RbY$_5$Te$_{14}$ (C2/c, no. 15) by r2SCAN+rVV10 => unit cell volume 2605 Å³, number of atoms in the cell 80
δ-hafnium nitride by MS2 => conventional cell volume 90.92 Å³, number of formula units Z 4
MnPdAs (P2$_1$/m, no. 11) by r2SCAN => unit cell volume 94.02 Å³, number of atoms in the cell 6
Pd$_3$Cu$_2$In$_2$ (R$\bar{3}$m, no. 166) by SevenNet-0 (machine-learned potential) => volume of the conventional unit cell (hexagonal axes, 21 atoms) 345.5 Å³
Co$_5$Pt$_4$ (Cmcm, no. 63) by r2SCAN => cell volume V (36 atoms) 470.5 Å³
Nb$_4$SiC$_3$ MAX phase by r2SCAN+rVV10 => unit cell volume (Z = 2) 200.3 Å³
SrCa$_3$Mg$_6$Ga$_2$ (R3m, no. 160) by r2SCAN => cell volume V (hexagonal axes) 951.6 Å³, number of atoms in the cell 36
MnVFe$_{10}$ (C2/m, no. 12) by PET-OMat-S (machine-learned potential) => unit-cell volume 275.3 Å³, number of atoms in the cell 24, volume per atom 11.47 Å³